| crystal | space group | functional | result |
|---|---|---|---|
| LAO | #15 | r2SCAN meta-GGA | unit-cell volume 576.0 Å³; number of formula units Z 8 |
| hafnium titanate | #51 | GGA-PBE | unit cell volume 155.2 Å³; number of atoms in the cell 12 |
| Al6Sc2Y | #191 | r2SCAN meta-GGA | volume of the unit cell (Z = 1) 172.2 Å³; volume per atom 19.13 Å³ |
| AlAu | #8 | r2SCAN meta-GGA | cell volume V (12 atoms) 198.8 Å³ |
| Al2PtRh | #123 | GGA-PBE | cell volume V (4 atoms) 56.59 Å³ |
| MgSiO3 | C2/m | rigid-ion Morse (force field) | cell volume (20 atoms) 203.1 Å³; volume per atom 10.15 Å³ |
| Mg4O5V | #139 | r2SCAN+U | cell volume V (20 atoms) 189.8 Å³; volume per atom 9.490 Å³ |
| post-perovskite calcium stannate | - | PET-OMat-S (machine-learned potential) | unit cell volume 253.7 Å³; number of formula units Z 4 |
| zirconium silicate | #5 | GGA-PBE | unit cell volume 568.8 Å³; number of formula units Z 4 |
| DyHgPb | #189 | r2SCAN meta-GGA | unit-cell volume (9 atoms) 239.3 Å³; volume per atom 26.59 Å³ |
| La2Zr2O7 | Fd-3m | r2SCAN meta-GGA | cell volume V (88 atoms) 1265 Å³; volume per atom 14.37 Å³ |
| delta-gallium selenide | #186 | MACE-MPA-0+D3(BJ) (machine-learned potential) | unit cell volume (16 atoms) 395.4 Å³ |
| HfAg2Zn3 | P4/mmm | r2SCAN meta-GGA | unit cell volume 97.50 Å³; number of formula units Z 1 |
| Fe2MnNi8 | #12 | MEAM (force field) | conventional cell volume (22 atoms) 248.5 Å³ |
| BC8 carbon | - | CHGNet 0.3.0 (machine-learned potential) | unit cell volume (16 atoms) 89.36 Å³ |
| HfZrGe2O8 | Cm | r2SCAN meta-GGA | conventional cell volume 303.2 Å³; number of atoms in the cell 24 |
| WMnFe | Imma | r2SCAN meta-GGA | unit cell volume 153.5 Å³; number of atoms in the cell 12; volume per atom 12.79 Å³ |
| SSe4Sn5 | #139 | r2SCAN meta-GGA | conventional cell volume 533.3 Å³; number of formula units Z 2 |
| niobium dioxide chloride | #62 | r2SCAN+D4 | unit-cell volume (Z = 4) 295.7 Å³ |
| In5La3Pd | #189 | r2SCAN meta-GGA | conventional cell volume 243.1 Å³; number of atoms in the cell 9; volume per atom 27.01 Å³ |
| As2Ga3N | #156 | GGA-PBEsol | conventional cell volume (Z = 2) 225.1 Å³ |
| Al2Ga3N6Sc | #157 | MACE-MPA-0+D3(BJ) (machine-learned potential) | unit cell volume 137.6 Å³; number of atoms in the cell 12; volume per atom 11.46 Å³ |
| GeC | R3m | r2SCAN meta-GGA | conventional cell volume (hexagonal axes) 2000 Å³; number of formula units Z 84 |
| BaGaOSb | #31 | r2SCAN meta-GGA | volume of the conventional unit cell 628.1 Å³; number of atoms in the cell 24 |
| CoGeZr | #194 | MACE-MPA-0 (machine-learned potential) | unit cell volume 95.08 Å³; number of atoms in the cell 6 |
| C2Mn2ScTm | #115 | r2SCAN meta-GGA | unit cell volume (6 atoms) 89.46 Å³ |
| Ti3WIr2 | P4/mmm | r2SCAN meta-GGA | unit cell volume 90.96 Å³; number of atoms in the cell 6 |
| C6Cr21Ga2 | #225 | GGA-PBE | unit cell volume (Z = 4) 1199 Å³ |
| Mn6O9Y2 | #162 | r2SCAN+U | conventional cell volume (Z = 1) 210.6 Å³ |
| zinc-blende gallium antimonide | - | GGA-PBEsol | unit cell volume (8 atoms) 228.5 Å³; volume per atom 28.56 Å³ |
| zinc silicon nitride | #160 | PBE+D3 | conventional cell volume (hexagonal axes, 12 atoms) 127.8 Å³ |
| CSi7 | #8 | r2SCAN meta-GGA | unit cell volume (Z = 2) 276.9 Å³; volume per atom 17.30 Å³ |